DFT results

La2Pd3Zn4Ga (space group P-4m2) | r²SCAN | interband ε2 (0.5 eV) 136 | interband ε2 (0.75 eV) 54 | interband ε2 (1 eV) 37 | interband ε2 (1.25 eV) 37 | interband ε2 (1.5 eV) 23 | interband ε2 (2 eV) 14
AlSrF$_5$ (space group I4/m) | r²SCAN | energy above hull 11 meV/atom | cohesive energy 5.44 eV/atom | density 3.90 g/cm³